{"compound": "Y-123 (Y-123)", "method": "r²SCAN", "volume of the unit cell (13 atoms) [Å³]": 172.0}
{"compound": "YPu5P6", "space_group": "C2/m", "method": "r²SCAN", "volume of the unit cell (Z = 2) [Å³]": 561.8}
{"compound": "hexagonal calcium carbodiimide", "space_group": "P63/mmc", "method": "GGA-PBEsol", "volume of the unit cell [Å³]": 114.6, "number of atoms in the cell": 8, "volume per atom [Å³]": 14.32}
{"compound": "tetragonal ordered Cd0.6Hg0.4S0.8Se0.2", "space_group": "I-4m2", "method": "r²SCAN", "unit cell volume (20 atoms) [Å³]": 526.1}
{"compound": "Cs5P5Se12", "space_group": "P-4", "method": "optB86b-vdW", "volume of the unit cell [Å³]": 1434, "number of atoms in the cell": 44}
{"compound": "tetragonal Hf3Ge2", "space_group": "P4/mbm", "method": "PET-OMat-S (machine-learned potential)", "unit-cell volume (10 atoms) [Å³]": 189.6, "volume per atom [Å³]": 18.96}
{"compound": "orthorhombic Ti5As2S", "space_group": "Pbam", "method": "GGA-PBEsol", "unit cell volume [Å³]": 242.9, "number of formula units Z": 2, "volume per atom [Å³]": 15.18}
{"compound": "HfTaN2", "space_group": "P-6m2", "method": "CHGNet 0.3.0 (machine-learned potential)", "conventional cell volume [Å³]": 44.35, "number of formula units Z": 1}